DFT results

compound & symmetry & method & unit cell volume (Z = 2) [Å³] & volume per atom [Å³] \\
\hline
ThTc2Si2 & I4/mmm & r2SCAN meta-GGA & 177.9 & 17.79 \\